Calculated properties

1. MgZnO2 (space group P-6m2, No. 187), under biaxial strain of -2% in the (0001) plane: PET-MAD-S 1.6 (machine-learned potential) strain energy 7.413 meV per atom, mean biaxial stress (tension positive) -5.602 GPa
2. SiGe (space group Pmma, No. 51), under biaxial strain of -0.5% in the (001) plane: LAK strain energy 0.585 meV per atom, mean biaxial stress (tension positive) -0.840 GPa
3. wurtzite ZnTe (space group P63mc), +2.4% uniaxial strain along [0001]: PET-OMAD-S+D3(BJ) (machine-learned potential) strain energy 4.209 meV per atom, uniaxial stress (+ tensile, − compressive) 2.080 GPa
4. B1 NaBr, -2% strain applied along the [001] axis: r²SCAN+D3(BJ) strain energy 1.864 meV per atom, uniaxial stress (+ tensile, − compressive) -1.179 GPa